strontium manganite (Pm-3m) / PET-OMat-S (machine-learned potential) / unit cell volume: 58.31 Å³ / number of atoms in the cell: 5
lithium chromium oxide (C2/m) / rigid-ion Morse (force field) (remark: doubtful: it relaxed to a cell whose proportions differ from the given one's by over 8%) / unit cell volume (Z = 2): 70.33 Å³
HgCu2SiS4 (I-42m) / r²SCAN+rVV10 / unit cell volume: 303.2 Å³ / number of formula units Z: 2 / volume per atom: 18.95 Å³
C4H2F2N2O3 (P212121) / r²SCAN+rVV10 / unit cell volume (52 atoms): 533.0 Å³